DFT results

SrNi2(AsO4)2 [R-3], at 300 K
functional: r²SCAN+U
lattice thermal conductivity: 1.7 W/(m K)
isotopically pure lattice thermal conductivity: 1.8 W/(m K)
lattice thermal conductivity in 100 nm grains: 1.6 W/(m K)
lattice thermal diffusivity: 0.68 mm²/s
isochoric heat capacity: 2.56 MJ/(m³ K)

Y3Ag3ZrSe8 [#166]
functional: r²SCAN+rVV10
shear modulus: 18.7 GPa
Young's modulus: 50.6 GPa
Poisson ratio: 0.35
density: 5.84 g/cm³
hydrostatic bulk modulus: 56.1 GPa
universal anisotropy index: 2.3

Ti4Ta2Au3C3 [C2/c]
functional: r²SCAN
states at Fermi level with spin-orbit coupling: 0.38 per eV per atom

La2Pd2O7 [#227]
functional: r²SCAN
lattice thermal conductivity along a at 300 K by the Boltzmann equation in r2SCAN: 8.92 W/(m K)
lattice thermal conductivity along b at 300 K by the Boltzmann equation in r2SCAN: 8.92 W/(m K)
lattice thermal conductivity along c at 300 K by the Boltzmann equation in r2SCAN: 8.92 W/(m K)
free path beyond which half of the heat is carried at 300 K by the Boltzmann equation in r2SCAN: 91.1 nm
mean lattice thermal conductivity with one isotope of each element at 300 K by the Boltzmann equation in r2SCAN: 9.00 W/(m K)
share of the heat-carrying phonons' scattering that is by four-phonon collisions at 300 K by the Boltzmann equation in r2SCAN: 12.5 %

elpasolite Cs2NaSmF6
functional: r²SCAN
mean electron effective mass: 0.47 m_e

YTiNO2 [#24]
functional: MN15-L
mean electron effective mass: 0.75 m_e

RbAgH2Cl4 [#23]
functional: HSE06
theoretical least direct gap: 5.12 eV
theoretical band gap with spin-orbit coupling: 4.77 eV

CuCrF8 [#87]
functional: r²SCAN+D4
density: 3.30 g/cm³
energy above competing phases: 21 meV/atom